α-CsCl (Pm-3m) | optB86b-vdW | volume of the conventional unit cell (2 atoms) 68.36 Å³
Cd2Ge2SSeTe2 (Pmm2) | PET-OMat-S (machine-learned potential) | volume of the conventional unit cell 217.4 Å³ | number of formula units Z 1